We ran DFT-HSE06 on a (100)-oriented orthorhombic IrFe5 surface (space group No. 65) (8.1 Å film) and found that its density of states within about 0.2 eV of the Fermi level is 0.348 states/eV per atom, its spin polarisation near the Fermi level is -44.53 % and its largest spin moment on one atom is 3.261 μB. We ran vdW-DF2 on orthorhombic Al3InN3P (space group No. 38) (on the lattice of GaAl3N3P) and found that its density of states within about 0.2 eV of the Fermi level is 0.069 states/eV per atom. We ran DFT-r2SCAN on SrPtAs (space group P-6m2) and found that its density of states within about 0.2 eV of the Fermi level is 0.458 states/eV per atom, its mean Fermi velocity is 6.353 10⁵ m/s, its Drude plasma energy (mean over directions) is 4.866 eV, its Drude plasma energy (in the basal plane) is 5.775 eV, its Drude plasma energy (along c) is 2.077 eV and its resistivity times mean free path, ρλ (mean over directions) is 15.23 10⁻¹⁶ Ω m². We ran DFT-HSE06 on SrAu2Zn (space group R-3m) and found that its density of states within about 0.2 eV of the Fermi level is 0.337 states/eV per atom and its mean Fermi velocity is 9.704 10⁵ m/s. We ran DFT-r2SCAN on the (11-20) surface of PdAuCuSn2 (space group P3m1) (4.4 Å film) (remark: doubtful) and found that its density of states within about 0.2 eV of the Fermi level is 0.448 states/eV per atom. When cubic AuPd4Tb (space group No. 216) is calculated with DFT-PBEsol, the density of states within about 0.2 eV of the Fermi level is 1.741 states/eV per atom, the spin polarisation near the Fermi level is -67.66 % and the largest spin moment on one atom is 5.848 μB. We ran vdW-DF2 on tetragonal AlTiRu (space group No. 107) (+4.5% shear strain between [110] and [001]) and found that its density of states within about 0.2 eV of the Fermi level is 1.256 states/eV per atom, its mean Fermi velocity is 1.714 10⁵ m/s, its spin polarisation near the Fermi level is -1.92 % and its largest spin moment on one atom is 0.218 μB. We ran DFT-r2SCAN on TaPt (space group Pm-3m) and found that its density of states within about 0.2 eV of the Fermi level is 1.312 states/eV per atom and its mean Fermi velocity is 4.571 10⁵ m/s. We ran vdW-DF3-opt2 on tetragonal CdSc2 (space group No. 139) and found that its density of states within about 0.2 eV of the Fermi level is 1.609 states/eV per atom and its mean Fermi velocity is 2.356 10⁵ m/s. We ran DFT-r2SCAN on orthorhombic ordered ScSn0.75Ge0.25 (space group No. 25) (on the lattice of Sc4Ga3Ge) and found that its density of states within about 0.2 eV of the Fermi level is 0.469 states/eV per atom. We ran DFT (LDA) on rock salt hafnium nitride (-0.8% uniaxial strain along [111]) and found that its density of states within about 0.2 eV of the Fermi level is 0.285 states/eV per atom, its mean Fermi velocity is 11.35 10⁵ m/s, its energy relative to the unstrained cell is 0.724 meV/atom and its uniaxial stress, positive in tension is -2.687 GPa. We ran r²SCAN+rVV10 on a (100)-oriented tetragonal AlZnCa6 surface (space group No. 139) (7.9 Å film) (remark: doubtful) and found that its density of states within about 0.2 eV of the Fermi level is 0.975 states/eV per atom. We ran rVV10 on a sheet of InSb2Se (two layers, parallel, Sb over Se) and found that its density of states within about 0.2 eV of the Fermi level is 0.439 states/eV per atom and its binding energy of the two layers is 0.409 J/m². When orthorhombic ordered Hf1.5Ti0.5N (space group No. 38) (+1% biaxial strain in the (001) plane) is calculated with rSCAN, the density of states within about 0.2 eV of the Fermi level is 0.429 states/eV per atom. When CaCrMnP2 (space group I-4m2) (-3% biaxial strain in the (100) plane) is calculated with DFT-PBEsol, the density of states within about 0.2 eV of the Fermi level is 0.567 states/eV per atom, the spin polarisation near the Fermi level is 2.96 %, the largest spin moment on one atom is 1.564 μB, the energy relative to the unstrained cell is 16.62 meV/atom and the mean in-plane stress, positive in tension is -6.502 GPa. We ran DFT-PBEsol on tetragonal GaCu2AuS4 (space group No. 121) (+1% biaxial strain in the (001) plane) and found that its density of states within about 0.2 eV of the Fermi level is 0.631 states/eV per atom, its energy relative to the unstrained cell is 0.739 meV/atom and its mean in-plane stress, positive in tension is 0.636 GPa.